First-principles data

monoclinic CsNbBr$_6$ [C2/c, monoclinic] by r2SCAN+rVV10 -> calculated smallest direct band-gap energy E$_g$,dir 1.77 eV
orthorhombic Tl$_3$NbS$_4$ [Fdd2, orthorhombic] by HSE06 -> calculated smallest direct band-gap energy E$_g$,dir 2.68 eV, bandgap calculated with spin–orbit coupling (SOC) 2.49 eV; vs expt.: Tl3NbS4 (I-43m): optical gap = 2.5 eV (optical transmittance edge), band gap = 2.58 eV
tetragonal MgBeSi$_2$P$_4$ [I-4, tetragonal] by HSE06 -> calculated smallest direct band-gap energy E$_g$,dir 1.97 eV
CuSc5Se8 [F-43m] by HSE06 -> calculated smallest direct band-gap energy E$_g$,dir 1.86 eV, bandgap calculated with spin–orbit coupling (SOC) 1.81 eV
SrPbS2 [I41/amd] by HSE06 -> calculated smallest direct band-gap energy E$_g$,dir 2.22 eV
cubic LaCuO$_3$ [Pm-3m, cubic] by HSE06 -> calculated smallest direct band-gap energy E$_g$,dir 2.30 eV, volumetric mass density 7.39 g/cm³, energy above the convex hull of competing phases 101 meV atom⁻¹
trigonal Cs$_3$Pr(PO$_4$)$_2$ [P-3m1, trigonal] by r²SCAN (remark: 4f levels left out) -> calculated smallest direct band-gap energy E$_g$,dir 5.33 eV
rhombohedral MgZn$_4$Te$_5$ [R3m, rhombohedral] by HSE06+D3 -> calculated smallest direct band-gap energy E$_g$,dir 2.44 eV, volumetric mass density 5.40 g/cm³, energy above the convex hull of competing phases 24 meV atom⁻¹
orthorhombic TlAuSe [Pnma, orthorhombic] by optB86b-vdW -> calculated smallest direct band-gap energy E$_g$,dir 0.69 eV
Ba2AuAs [R3m] by HSE06 -> calculated smallest direct band-gap energy E$_g$,dir 1.19 eV, bandgap calculated with spin–orbit coupling (SOC) 1.02 eV, calculated minimum direct band gap with spin-orbit coupling 1.14 eV
orthorhombic LiAuS [Fddd, orthorhombic] by HSE06 -> calculated smallest direct band-gap energy E$_g$,dir 2.22 eV, bandgap calculated with spin–orbit coupling (SOC) 1.90 eV
triclinic Sr$_{22}$Nb$_{10}$O$_{47}$ [P1, triclinic] by HSE06 -> calculated smallest direct band-gap energy E$_g$,dir 4.22 eV, bandgap calculated with spin–orbit coupling (SOC) 4.14 eV
orthorhombic LiLa$_4$AuO$_8$ [Cmmm, orthorhombic] by HSE06 -> calculated smallest direct band-gap energy E$_g$,dir 3.37 eV, bandgap calculated with spin–orbit coupling (SOC) 3.40 eV, calculated minimum direct band gap with spin-orbit coupling 3.40 eV
rhombohedral KAl$_2$SnBi$_3$ [R3m, rhombohedral] by HSE06 -> calculated smallest direct band-gap energy E$_g$,dir 0.16 eV
rock-salt SnTe by HSEsol -> calculated smallest direct band-gap energy E$_g$,dir 0.07 eV; vs expt.: band gap = 0.18 eV
TlIn2TiI6 [No. 1] by HSE06 -> calculated smallest direct band-gap energy E$_g$,dir 1.89 eV, bandgap calculated with spin–orbit coupling (SOC) 1.77 eV
CsMgVI6 [C2] by HSE06 -> calculated smallest direct band-gap energy E$_g$,dir 1.96 eV, bandgap calculated with spin–orbit coupling (SOC) 1.60 eV
monoclinic Zn$_2$CrF$_6$ [P2$_1$/c, monoclinic] by HSE06 -> calculated smallest direct band-gap energy E$_g$,dir 2.59 eV
AgCuSb2Te2S2 [Cmc21] by HSE06 -> calculated smallest direct band-gap energy E$_g$,dir 1.19 eV, bandgap calculated with spin–orbit coupling (SOC) 0.93 eV
orthorhombic YNbON$_2$ [Pmc2$_1$, orthorhombic] by HSE06 -> calculated smallest direct band-gap energy E$_g$,dir 2.46 eV, bandgap calculated with spin–orbit coupling (SOC) 2.19 eV
rhombohedral AcRh(BO$_3$)$_2$ [R-3, rhombohedral] by HSE06 -> calculated smallest direct band-gap energy E$_g$,dir 4.00 eV, bandgap calculated with spin–orbit coupling (SOC) 3.78 eV, calculated minimum direct band gap with spin-orbit coupling 3.98 eV
trigonal Sn$_2$GeI$_6$ [P-31m, trigonal] by r2SCAN+rVV10 -> calculated smallest direct band-gap energy E$_g$,dir 2.00 eV, bandgap calculated with spin–orbit coupling (SOC) 1.84 eV
monoclinic CuZrI$_6$ [C2, monoclinic] by HSE06 -> calculated smallest direct band-gap energy E$_g$,dir 1.05 eV
Bi12TiO20 [I23], on the r2SCAN structure by G0W0@r2SCAN -> calculated smallest direct band-gap energy E$_g$,dir 4.16 eV